Calculated properties

Calculations on SiB4O8 in C2, monoclinic (temperature: 300) with Boltzmann equation in r2SCAN yield a lattice thermal conductivity (κ_xx + κ_yy + κ_zz)/3 at room temperature in r2SCAN of 55.6 W/(m·K), a worst-direction phonon thermal conductivity k_ph at room temperature (Boltzmann transport, r2SCAN) of 43.60 W/(m·K), an anisotropy factor κ_lat(max)/κ_lat(min) at room temperature from the BTE with the r2SCAN meta-GGA of 1.69, an average frequency-normalised phonon linewidth at room temperature (Boltzmann transport, r2SCAN) of 0.45 % and a fraction of the phonon thermal conductivity carried by interband tunneling at room temperature (r2SCAN BTE) of 0.35 %.

Calculations on RuBeSi in I4mm, tetragonal (temperature: 300) with Boltzmann equation in r2SCAN (remark: without scattering by electrons) yield a lattice thermal conductivity (κ_xx + κ_yy + κ_zz)/3 at room temperature in r2SCAN of 26.3 W/(m·K), a worst-direction phonon thermal conductivity k_ph at room temperature (Boltzmann transport, r2SCAN) of 24.42 W/(m·K) and an anisotropy factor κ_lat(max)/κ_lat(min) at room temperature from the BTE with the r2SCAN meta-GGA of 1.12.